DFT results

Within MACE-MPA-0 (machine-learned potential), SrAl2HfO6 (space group Imm2, #44) is found to have a volume of the unit cell (20 atoms) of 212.1 Å³ and a volume per atom of 10.61 Å³.

Within r2SCAN+rVV10, Pb4CuO5 (space group P4, #75) is found to have a conventional cell volume of 416.2 Å³ and a number of formula units Z of 2.

Within MACE-MPA-0 (machine-learned potential), In6N2P3As (space group P3m1, #156) is found to have a volume of the conventional unit cell (12 atoms) of 277.9 Å³.

Cd3S2Te (space group I-4m2) was studied in Stillinger-Weber (force field), where its conventional cell volume (12 atoms) equals 331.3 Å³ and its volume per atom equals 27.61 Å³.

PtRh3 (space group Pmm2, #25) was studied in PET-OMAD-S (machine-learned potential), where its volume of the unit cell equals 55.45 Å³ and its number of atoms in the cell equals 4.

La2Ti2SiO9 (space group C2/m, #12) was studied in r2SCAN+D3(BJ)-ATM, where its cell volume V equals 693.7 Å³, its number of atoms in the cell equals 56 and its volume per atom equals 12.39 Å³.

Within PBEsol, cubic GaN is found to have a unit cell volume of 90.91 Å³ and a number of formula units Z of 4.

Within PBEsol, calcite-type GaBO3 (space group R-3c, #167) is found to have a cell volume V (hexagonal axes, 30 atoms) of 258.6 Å³.

CaF2 (space group Fm-3m) was studied in BLYP, where its unit cell volume (Z = 4) equals 172.6 Å³.

Mg3AgGa2Al3 (space group P-62m) was studied in r2SCAN+SOC, where its unit cell volume equals 164.4 Å³ and its number of formula units Z equals 1.

Ni2Zr3Ge4 (space group C2/m, #12) was studied in PBEsol, where its unit-cell volume (Z = 2) equals 290.0 Å³.

Within r2SCAN, delta-AuSn (space group P63/mmc) is found to have a unit cell volume (Z = 2) of 92.00 Å³.

Within PBE, KLiTaNbO6 (space group R3, #146) is found to have a unit cell volume (hexagonal axes) of 390.1 Å³, a number of formula units Z of 3 and a volume per atom of 13.00 Å³.

PbLuAgS3 (space group Cmcm, #63) was studied in rev-vdW-DF2, where its cell volume (Z = 4) equals 527.0 Å³.

CuMgVO4 (space group Cmcm) was studied in r2SCAN, where its cell volume V (Z = 4) equals 306.0 Å³.

Within PET-MAD-S 1.6 (machine-learned potential), RbNaS (space group P4/nmm, #129) is found to have a volume of the conventional unit cell of 165.5 Å³ and a number of formula units Z of 2.